Calculated properties

ordered Sr$_{0.25}$Ca$_{0.75}$Sb$_{2}$ [Cm, monoclinic] by HSE06 hybrid DFT => energy of mixing ΔE$_{mix}$ (reference states: SrSb$_{2}$ and CaSb$_{2}$, both in space group P21/m) 4.518 meV/atom